Computed values

At the r2SCAN level, orthorhombic AGS (remark: signs depend on the cell's orientation) shows an electrons' part of the Pockels coefficient (r33) of 2.01 pm/V, an electrons' part of the Pockels coefficient (r13) of -0.80 pm/V, an electrons' part of the Pockels coefficient (r23) of -0.74 pm/V, an electrons' part of the Pockels coefficient (r51) of -0.76 pm/V and an electrons' part of the Pockels coefficient (r42) of -0.72 pm/V.

At the r²SCAN+rVV10 level, Yb2Se3 (space group Fddd) shows a colour CIELAB (L*) of 41, a colour CIELAB (b*) of -17 and a colour CIELAB (C*) of 18.